Computed values

| Formula | Symmetry | Method | Result |
|---|---|---|---|
| triclinic NaO2F2 | P-1 | r2SCAN+rVV10 | density of states effective mass of holes 11 m_0; valence band effective density of states Nv at 300 K 9e+20 per cm³; valence-band separation Ev1 − Ev2 within the VBM spin channel 0.03 eV |
| monoclinic ZrGeCl6 | C2/m | r2SCAN+rVV10 | density of states effective mass of holes 1.1 m_0; valence band effective density of states Nv at 300 K 3e+19 per cm³; E(VB) − E(VB−1) 1.20 eV |
| monoclinic TlCuSeO5H | P21/m | r²SCAN | density of states effective mass of holes 13 m_0; valence band effective density of states Nv at 300 K 1.2e+21 per cm³; valence-band separation Ev1 − Ev2 within the VBM spin channel 0.00 eV |
| HfZrSe4 | C2/m | r2SCAN+rVV10 | density of states effective mass of holes 0.94 m_0; valence band effective density of states Nv at 300 K 2.3e+19 per cm³; E(VB) − E(VB−1) 0.00 eV |
| monoclinic MoO2(OH)2·H2O | Pc | r2SCAN+rVV10 | density of states effective mass of holes 10 m_0; valence band effective density of states Nv at 300 K 8.1e+20 per cm³; E(VB) − E(VB−1) 0.00 eV |
| monoclinic CuAsF5 | C2/c | r2SCAN+rVV10 | density of states effective mass of holes 6.5 m_0; valence band effective density of states Nv at 300 K 4.2e+20 per cm³; valence-band separation Ev1 − Ev2 within the VBM spin channel 0.25 eV |
| monoclinic Bi4Te3Se3 | Cm | r2SCAN+rVV10 | density of states effective mass of holes 0.23 m_0; valence band effective density of states Nv at 300 K 2.9e+18 per cm³; E(VB) − E(VB−1) 0.65 eV |
| triclinic CdBrCl2 | P-1 | r2SCAN+rVV10 | density of states effective mass of holes 7.3 m_0; valence band effective density of states Nv at 300 K 4.9e+20 per cm³; E(VB) − E(VB−1) 0.33 eV |
| trigonal CdHg4S5 | P3m1 | HSE06 + spin-orbit coupling | density of states effective mass of holes 1.1 m_0; valence band effective density of states Nv at 300 K 2.8e+19 per cm³ |
| BiSb7Te12 | C2/m | r2SCAN+rVV10 | density of states effective mass of holes 0.12 m_0; valence band effective density of states Nv at 300 K 1e+18 per cm³; E(VB) − E(VB−1) 0.47 eV |
| orthorhombic In4Te3Se | Pmn21 | r2SCAN+rVV10 | density of states effective mass of holes 0.80 m_0; valence band effective density of states Nv at 300 K 1.8e+19 per cm³; E(VB) − E(VB−1) 0.00 eV |
| Y2Te5O13 | P-1 | r2SCAN+rVV10 | density of states effective mass of holes 3.8 m_0; valence band effective density of states Nv at 300 K 1.8e+20 per cm³; E(VB) − E(VB−1) 0.09 eV |
| α-molybdenum(II) chloride | - | r2SCAN+U+rVV10 | density of states effective mass of holes 11 m_0; valence band effective density of states Nv at 300 K 9.3e+20 per cm³; E(VB) − E(VB−1) 0.00 eV |
| SrHPO3·H2O | P21/c | r2SCAN+rVV10 | density of states effective mass of holes 8.7 m_0; valence band effective density of states Nv at 300 K 6.4e+20 per cm³; E(VB) − E(VB−1) 0.00 eV |